DFT results

At the r²SCAN level, VRhB3 [Cmcm, orthorhombic] shows a net magnetization of 0.00 μB per atom.

According to r²SCAN+rVV10, KYCdBr6 [P-31c, trigonal] has a barycentre of the filled part of the Br 4p band referenced to the valence band edge Ev of -1.07 eV.

According to r²SCAN, BaPdCuSi [R3m] has a bulk modulus K of 67 GPa.

At the r²SCAN with HSE06's shift level, amorphous Ge30Te38Se32 (remark: a learned potential made the glass) shows a refractive index at a wavelength of 1550 nm of 3.227.